{"formula": "Sc6C2PS3", "sg": "C2/m", "xc": "r2SCAN", "intraband plasma frequency [eV]": 3.17, "root-mean-square Fermi velocity [×10⁵ m/s]": 5.83, "ρλ [×10⁻¹⁶ Ω m²]": 29.3, "min. plasma freq. [eV]": 2.89, "maximum plasma frequency [eV]": 3.39, "product of resistivity and electron mean free path along the most favourable axis [×10⁻¹⁶ Ω m²]": 26.0}
{"formula": "amorphous Ge31As38Se31", "xc": "r2SCAN", "remark": "a learned potential made the glass", "dielectric constant κ (static)": 15.6}
{"formula": "AuCoF6", "sg": "P-1", "xc": "r2SCAN+U+rVV10", "modulus of rigidity (G) [GPa]": 15.5, "elastic modulus (E) [GPa]": 40.3, "Poisson's coefficient ν": 0.30, "mass density [g/cc]": 5.89, "incompressibility K [GPa]": 30.6, "AU": 8.1}
{"formula": "Ba2CaB6O12", "sg": "R-3", "case": "electrons", "xc": "HSE06 with spin–orbit coupling", "maximum power factor per unit relaxation time (PF/τ) at 300 K [×10¹⁰ W/(m K² s)]": 3.2, "maximum power factor per unit relaxation time (PF/τ) at 600 K [×10¹⁰ W/(m K² s)]": 8.7, "maximum power factor per unit relaxation time (PF/τ) at 900 K [×10¹⁰ W/(m K² s)]": 15}
{"formula": "AmUO4", "sg": "R-3m", "xc": "r2SCAN+U shifted to the HSE06 gap", "no(589 nm)": 2.48, "real part of the refractive index for E ∥ c at 589 nm": 2.81}
{"formula": "GaAg2BO4", "sg": "P-1", "xc": "r2SCAN", "E_f [eV atom⁻¹]": -1.48}
{"formula": "MnK3Cl7", "sg": "P4/mbm", "xc": "r2SCAN+U+rVV10", "magnetic moment per atom [μ_B/atom]": 0.00}
{"formula": "AcSr2SbO6", "sg": "P21/c", "xc": "r2SCAN", "volume per atom [Å³/atom]": 15.6}